Calculated properties

Q: What does MACE-MPA-0 (machine-learned potential) give for TiRh5 (Cmmm)?
A: The lowest ω_opt(Γ) (< 0 if imaginary) is 128.8 1/cm.

Task: estimate the MACE-MPA-0 (machine-learned potential) result for monoclinic ordered GeS0.4Se0.2Te0.4 (No. 12).
Answer: lowest ω_opt(Γ) (< 0 if imaginary) -86.63 1/cm

Q: What does DFT (r2SCAN) give for L12 Fe3Pt (-1.2% biaxial strain parallel to (110))?
A: The lowest ω_opt(Γ) (< 0 if imaginary) is 115.6 1/cm.

Q: What does MACE-MPA-0 (machine-learned potential) give for rhombohedral KLuTe2 (No. 166)?
A: The lowest ω_opt(Γ) (< 0 if imaginary) is 77.10 1/cm.

Task: estimate the DFT (r2SCAN) result for orthorhombic RePd2 (No. 63).
Answer: lowest ω_opt(Γ) (< 0 if imaginary) 114.6 1/cm

Q: What does DFT (r2SCAN) give for CdO (Fm-3m) (-1.6% uniaxial strain along [001])?
A: The lowest ω_opt(Γ) (< 0 if imaginary) is 246.7 1/cm.

Task: estimate the DFT (r2SCAN) result for tetragonal KAuTe2 (No. 127) (with the lattice vectors of KAuSe2).
Answer: lowest ω_opt(Γ) (< 0 if imaginary) 30.25 1/cm

Task: estimate the DFT (r2SCAN) result for rhombohedral ordered AlAs0.5Sb0.5 (No. 160).
Answer: lowest ω_opt(Γ) (< 0 if imaginary) 64.66 1/cm, average lattice thermal conductivity at 300 K 47.25 W/(m K), lattice thermal conductivity perpendicular to the c axis at 300 K 51.03 W/(m K), lattice thermal conductivity parallel to c (300 K) 39.68 W/(m K) and average lattice thermal conductivity of the isotopically pure crystal at 300 K 48.39 W/(m K)